{"formula": "MgCu2SiSe4", "sg": "#121", "xc": "DFT (r2SCAN)", "largest longitudinal e [C/m²]": 0.14, "largest longitudinal d [pC/N]": 1.9, "largest shear d [pC/N]": 4.5, "size of hydrostatic d [pC/N]": 0.0, "largest longitudinal g [mV m/N]": 23.0, "largest thickness coupling k2 [%]": 0.2}
{"formula": "YTiO3", "sg": "Cc", "xc": "r²SCAN+U and HSE06", "largest longitudinal e [C/m²]": 1.05, "largest longitudinal d [pC/N]": 7.2, "largest shear d [pC/N]": 9.9, "size of hydrostatic d [pC/N]": 2.8, "largest longitudinal g [mV m/N]": 42.0, "largest thickness coupling k2 [%]": 3.1}
{"formula": "LiSr3Be3(BO3)3F4", "sg": "R3m", "xc": "DFT (r2SCAN)", "largest longitudinal e [C/m²]": 0.64, "largest longitudinal d [pC/N]": 7.6, "largest shear d [pC/N]": 15.2, "size of hydrostatic d [pC/N]": 2.2, "largest longitudinal g [mV m/N]": 97.4, "largest thickness coupling k2 [%]": 3.8}
{"formula": "dicalcium aluminosilicate (Ca2Al2SiO7)", "sg": "#4", "xc": "DFT (r2SCAN)", "largest longitudinal e [C/m²]": 0.23, "largest longitudinal d [pC/N]": 3.4, "largest shear d [pC/N]": 11.7, "size of hydrostatic d [pC/N]": 0.7, "largest longitudinal g [mV m/N]": 38.8, "largest thickness coupling k2 [%]": 0.3}
{"formula": "InLaTe2", "sg": "#38", "xc": "r²SCAN+rVV10 and r²SCAN", "largest longitudinal e [C/m²]": 0.76, "largest longitudinal d [pC/N]": 15.0, "largest shear d [pC/N]": 38.1, "size of hydrostatic d [pC/N]": 2.6, "largest longitudinal g [mV m/N]": 43.4, "largest thickness coupling k2 [%]": 2.2}
{"formula": "ZrNbP3O12", "sg": "#161", "xc": "DFT (r2SCAN)", "largest longitudinal e [C/m²]": 0.09, "largest shear d [pC/N]": 2.7, "size of hydrostatic d [pC/N]": 0.3, "largest thickness coupling k2 [%]": 0.0, "largest shear thickness coupling k2 [%]": 0.1, "largest clamped film e31f [C/m²]": 0.13}
{"formula": "GaScAg2Se4", "sg": "#82", "xc": "r²SCAN+rVV10 and r²SCAN", "largest longitudinal e [C/m²]": 0.17, "largest longitudinal d [pC/N]": 7.0, "largest shear d [pC/N]": 16.3, "size of hydrostatic d [pC/N]": 0.0, "largest longitudinal g [mV m/N]": 78.0, "largest thickness coupling k2 [%]": 0.4}
{"formula": "Nb4Li3O12", "sg": "#1", "xc": "r²SCAN and HSE06", "largest longitudinal e [C/m²]": 5.06, "largest longitudinal d [pC/N]": 50.0, "largest shear d [pC/N]": 107, "size of hydrostatic d [pC/N]": 10.6, "largest longitudinal g [mV m/N]": 92.5, "largest thickness coupling k2 [%]": 36.1}